First-principles data

LiSbS2 in C2/c, monoclinic
functional: HSE06+SOC
σ/τ (undoped, best-conducting axis, 600 K): 0.0015 ×10¹⁸ per Ω m s
σ/τ (undoped, best-conducting axis, 900 K): 0.052 ×10¹⁸ per Ω m s
electrical conductivity divided by relaxation time (undoped, second-best conducting axis, 600 K): 0.0011 ×10¹⁸ per Ω m s
electrical conductivity divided by relaxation time (undoped, second-best conducting axis, 900 K): 0.040 ×10¹⁸ per Ω m s
smallest eigenvalue of the σ/τ tensor at zero doping and 600 K: 0.00024 ×10¹⁸ per Ω m s
smallest eigenvalue of the σ/τ tensor at zero doping and 900 K: 0.0079 ×10¹⁸ per Ω m s